NdB4 [P4/mbm] / r2SCAN+rVV10 / unit-cell volume (20 atoms): 215.0 Å³
In₃GaScAlN₆ [Cm] / GGA-PBEsol / unit-cell volume: 328.3 Å³ / number of atoms in the cell: 24